First-principles data

Task: estimate the r2SCAN+rVV10 result for Os(0001) on HfSiO4(100) (zircon structure).
Answer: interfacial separation 2.02 Å